- C₉La₄ (space group R3c): r2SCAN+rVV10 unit cell volume (hexagonal axes) 1210 Å³, number of atoms in the cell 78
- trinickel silicide (Ni₃Si) (space group I4/mmm): DFT-r2SCAN unit cell volume (Z = 2) 83.52 Å³
- wurtsalt ZnZrN2 (space group P3m1): DFT-HSE06 unit cell volume (4 atoms) 49.00 Å³
- Ir₃Si (space group P4/mmm): MACE-MPA-0 (machine-learned potential) unit cell volume 54.75 Å³, number of formula units Z 1
- MoSTe (space group P3m1): BEEF-vdW unit cell volume 205.6 Å³, number of atoms in the cell 9
- ordered Hf₀.₅Zr₀.₅O₂ (space group Cmmm): PBE0 unit cell volume 152.0 Å³, number of atoms in the cell 12, volume per atom 12.67 Å³
- NaMgVO4 (space group Cmcm): r2SCAN+U unit cell volume (Z = 4) 332.4 Å³, volume per atom 11.87 Å³
- ScInAl2N4 (space group P2/m): DFT-HSE06 unit cell volume (8 atoms) 80.48 Å³